Calculated properties

SnSr₂S₅(041) (space group No. 18) (outermost layer 2 S (out of SnS₅), subsurface Sr₄S₃, 2 S, SnS₃ (out of SnS₅) and Sn) was studied in DFT (r2SCAN), where its calculated surface band gap equals 0.40 eV.

BiAu₂K₄Sb (space group No. 38) was studied in r²SCAN+rVV10, where its average QTAIM atomic volume of K equals 23.9 Å³, its average QTAIM atomic volume of Au equals 37.1 Å³, its average QTAIM atomic volume of Bi equals 50.4 Å³ and its average QTAIM atomic volume of Sb equals 48.3 Å³.

Within DFT (r2SCAN), Zn₂TeO₃F₂ (space group No. 62) (remark: without LO-TO splitting) is found to have an ω_max(Γ) of 809 cm-1.

ZrSnCl₆ (space group No. 148) was studied in hybrid DFT (HSE06), where its calculated VBM–CBM gap equals 3.23 eV.

Within DFT (r2SCAN), Ti₂SiMoC₄ (space group No. 156) (-3% (0001) biaxial strain, out-of-plane dimension fixed) is found to have a calculated VBM–CBM gap of 0.00 eV.

A neutral palladium-site vacancy (V_{Pd}) (site 3 of 3) in SnPd₅Mg₆ (space group No. 12) (24-atom simulation cell, with respect to the elemental phases) was studied in r²SCAN+rVV10 (remark: doubtful: it includes the strain energy of another functional's geometry), where its E_form equals 1.46 eV.

Within DFT (r2SCAN), SmTl3 (space group Pm-3m) is found to have an average QTAIM atomic volume of Sm of 21.0 Å³ and an average QTAIM atomic volume of Tl of 29.0 Å³.

Ag₂NiCoLa₆ (space group No. 148) was studied in DFT (r2SCAN), where its ΔEf equals -0.10 eV per atom.

Within DFT (r2SCAN), InRhNiZr (space group No. 216) is found to have a volume-normalised absorption cross-section of a small spherical particle in water over 400–700 nm of 11 μm²/μm³ and a volume-normalised absorption cross-section of a small spherical particle in water over 700–1350 nm of 7.5 μm²/μm³.

Pr2Pd2In (space group P4/mbm) was studied in DFT (r2SCAN), where its average net Bader charge per Pr atom equals 1.47 e, its average net Bader charge per Pd atom equals -1.21 e and its average net Bader charge per In atom equals -0.51 e.

Within r²SCAN+SOC, AuBa₄Se₃ (space group No. 221) is found to have an Au orbital moment for magnetization along the a axis of -0.079 μB.

Within DFT (r2SCAN), In₃PdY₃Ge₂ (space group No. 189) is found to have a Vzz at the In nucleus of -11.0 ×10²¹ V/m², an asymmetry parameter of the electric field gradient at In of 0.02, an In quadrupolar coupling constant CQ (absolute value) of 206 MHz, a frequency of the uppermost In NQR line of 34.3 MHz, a Vzz at the Ge nucleus of -10.7 ×10²¹ V/m² and an asymmetry parameter of the electric field gradient at Ge of 0.00.

Within r²SCAN+rVV10, SrHPO₃·H₂O (space group No. 14) is found to have a per-atom electron population of the occupied H(1s) states of 0.6, a barycentre of the filled part of the H 1s band referenced to the valence band edge Ev of -4.86 eV, a per-atom electron population of the occupied P(3p) states of 1.4, a barycentre of the filled part of the P 3p band referenced to the valence band edge Ev of -4.79 eV, a per-atom electron population of the occupied O(2p) states of 5.1 and a barycentre of the filled part of the O 2p band referenced to the valence band edge Ev of -2.37 eV.

GaAs0.8125Sb0.1875/Zn0.5625Cd0.4375S on Ge(110) was studied in HSE06+SOC, where its valence band offset Ev(GaAs₀.₈₁₂₅Sb₀.₁₈₇₅) − Ev(Zn₀.₅₆₂₅Cd₀.₄₃₇₅S) equals 1.807 eV, its calculated band gap Eg of GaAs₀.₈₁₂₅Sb₀.₁₈₇₅ equals 1.043 eV and its calculated band gap Eg of Zn₀.₅₆₂₅Cd₀.₄₃₇₅S equals 2.558 eV.

SmLa₃N₄ (space group No. 13) was studied in DFT (r2SCAN) (remark: 4f levels left out), where its energy above the convex hull equals 21 meV atom⁻¹ and its theoretical density equals 7.18 g/cm3.

IrMnO₄ (space group No. 109) was studied in r²SCAN+U, where its volume dependence of the magnetic moment, ∂ln m/∂ln V equals 2.81 and its bulk modulus (K) equals 182 GPa.

Lu₂SrSe₄ (space group No. 62) was studied in DFT (r2SCAN), where its formation energy with respect to competing phases equals -28 meV atom⁻¹.

Pt₂TiMgSr (space group No. 119) was studied in vdW-DF2, where its elastic constant C33 equals 94.58 GPa, its elastic constant C44 equals 24.11 GPa, its Voigt-Reuss-Hill Poisson ratio ν_VRH equals 0.342, its longitudinal sound velocity vl (polycrystalline) equals 3.577 km/s, its vt (polycrystal) equals 1.755 km/s and its Debye characteristic temperature from elastic data equals 206.4 K.

Within DFT (r2SCAN), Au₈Pt₄Sr (space group No. 139) is found to have an elastic stiffness C11 of 217 GPa, an elastic stiffness C12 of 87.8 GPa, an elastic stiffness C13 of 116 GPa, an elastic stiffness C33 of 185 GPa, an elastic stiffness C44 of 41.4 GPa and an elastic stiffness C66 of 11.0 GPa.

Within vdW-DF2, Mg₂SrSe₃ (space group No. 71) is found to have a ΔEf of -1.63 eV per atom.

Within r²SCAN+D3(BJ)-ATM, a neutral antimony-site vacancy (V_{Sb}) in B₄P₂AsSb (space group No. 160) (cell size N_atoms = 72) is found to have a net spin magnetic moment per cell of 1 μB and a max. atomic spin moment ms of 0.392 μB.

Within DFT (r2SCAN), Ir₂RhY₃ (space group No. 65) is found to have a distance between the nearest yttrium and iridium atoms of 2.95 Å and a distance between the nearest yttrium and rhodium atoms of 2.96 Å.

Within DFT (r2SCAN), AlAuNiHf (space group No. 164) is found to have a resistivity–mean free path product along the worst axis of 31.2 ×10⁻¹⁶ Ω m².

Within hybrid DFT (HSE06), Ga4AsPSb2 (space group I-4) (+1% uniaxial strain along [100]) is found to have a lowest optical phonon frequency at Γ (imaginary shown as negative) of 72.10 cm-1.

AlLaF₆ (space group No. 225) was studied in DD-RSH-CAM, where its calculated minimum direct energy gap equals 14.11 eV.

4H-GaSe was studied in r²SCAN+rVV10, where its energy above the convex hull equals 0.0 meV atom⁻¹, its atomization energy per atom equals 3.54 eV per atom and its theoretical density equals 5.03 g/cm3. Experimentally, GaSe (hexagonal, P63/mmc) has a density of 5.03 g/cm³.

Within DFT (r2SCAN), HfNi4Rh (space group F-43m) is found to have a hafnium 5d density of states at the Fermi energy per eV per hafnium atom of 0.43, a nickel 3d density of states at the Fermi energy per eV per nickel atom of 0.78 and a rhodium 4d density of states at the Fermi energy per eV per rhodium atom of 0.87.

Within DFT (r2SCAN), SnIn₁₂Mg₃ (space group No. 123) is found to have a per-atom electron population of the occupied Sn(5p) states of 2.2 and an occupied Sn 5p band centre relative to EF of -3.19 eV.

Within r²SCAN+rVV10, cubic RuAl(100) on top of hexagonal InN(112̄0) (remark: this method failed a lab check: work of separation) is found to have a work of separation of 3.52 J m⁻².

type-IV clathrate Si (space group No. 191) was studied in DFT (r2SCAN), where its vibrational free energy at 50 K equals 60 meV atom⁻¹, its vibrational free energy at 100 K equals 59 meV atom⁻¹, its vibrational free energy at 200 K equals 51 meV atom⁻¹, its vibrational free energy at 298 K equals 35 meV atom⁻¹, its vibrational free energy at 600 K equals -52 meV atom⁻¹ and its vibrational free energy at 1000 K equals -224 meV atom⁻¹.

Within DFT (r2SCAN), Rh₆SbTe₁₅ (space group No. 146) is found to have a ΔEf of -0.41 eV per atom.

Within DFT (r2SCAN), Ca3CuGa3Si2 (space group P-62m) is found to have a Vzz at the Ca nucleus of -1.11 ×10²¹ V/m², an asymmetry parameter of the electric field gradient at Ca of 0.82, a Ca quadrupolar coupling constant CQ (absolute value) of 1.10 MHz, a frequency of the uppermost Ca NQR line of 0.218 MHz, a Vzz at the Cu nucleus of 0.85 ×10²¹ V/m² and an asymmetry parameter of the electric field gradient at Cu of 0.00.